When TaNi5Al4 in P4/mmm is calculated with DFT-r2SCAN, the unit cell volume (Z = 1) is 121.8 Å³.
We ran PET-OMAD-S (machine-learned potential) on Pb3C2Ge in P3m1 and found that its unit cell volume (12 atoms) is 264.4 Å³.